DFT results

crystal & method & remark & absolute thermoelectric power at 300 K [uV/K] \\
\hline
glassy W-N-Pd (39 at.% N and 5 at.% Pd, balance W) & DFT (r2SCAN) & a learned potential made the glass; not converged & -4.2 \\
non-crystalline Ni-Zr-Ti (19 at.% Zr and 17 at.% Ti, balance Ni) & DFT (r2SCAN) & a learned potential made the glass; some cells are partly ordered; not converged & 0.3 \\